First-principles data

With r²SCAN, we obtain for Mg$_{3}$WO$_{6}$ (R-3) a volume of the unit cell (hexagonal axes, Z = 6) of 653.4 Å³. With GGA-PBEsol, we obtain for TiTaGe2Si2 (C2) a volume of the unit cell of 178.7 Å³ and a number of formula units Z of 2. Calculations on chalcopyrite-type zinc germanium diphosphide with SevenNet-0 (machine-learned potential) yield a volume of the unit cell (Z = 4) of 328.1 Å³. Calculations on Cu$_{2}$Mn$_{3}$TiS$_{8}$ (R-3m) with r²SCAN yield a volume of the unit cell (hexagonal axes, Z = 3) of 736.7 Å³. With HSE, we obtain for inverse perovskite barium lithium fluoride a volume of the unit cell of 63.90 Å³ and a number of atoms in the cell of 5. With GGA-PBE, we obtain for CaPbTi$_{2}$O$_{6}$ (Amm2) a volume of the unit cell of 264.4 Å³, a number of atoms in the cell of 20 and a volume per atom of 13.22 Å³. Calculations on ZnCoFe$_{4}$O$_{8}$ (R3m) with HSE yield a volume of the unit cell (hexagonal axes, 42 atoms) of 446.0 Å³. With revPBE+D3, we obtain for D024 HfPd3 (P63/mmc) a volume of the unit cell of 246.2 Å³ and a number of formula units Z of 4. With BEEF-vdW, we obtain for CaCuZnGe$_{2}$ (I-4m2) a volume of the unit cell (Z = 2) of 190.4 Å³. Calculations on Cs$_{3}$KAu$_{2}$P$_{2}$ (Pm) with vdW-DF yield a volume of the unit cell of 285.6 Å³ and a number of atoms in the cell of 8. Calculations on arsenic (Pm-3m) with optB88-vdW yield a volume of the unit cell of 21.64 Å³ and a number of atoms in the cell of 1. With r²SCAN, we obtain for NaCdAs (Pnma) a volume of the unit cell (Z = 4) of 271.8 Å³.